Simulation summary

crystal  symmetry  case  functional  result
LuScO4  Cm  lattice fixed to that of LuYO4  TM  computed minimum direct band gap 3.515 eV
BaSrInVO6  F-43m  -  DFT-HSE06  computed minimum direct band gap 3.208 eV
In2AlN3 (100) surface  I-4m2  5.1 Å thick film  DFT-HSE06  computed minimum direct band gap 1.446 eV
In2Al2NP3  Pmm2  uniaxial [010] strain of -3%  HISS  computed minimum direct band gap 1.239 eV; strain-induced change in total energy 8.820 meV per atom; tension-positive uniaxial stress -4.865 GPa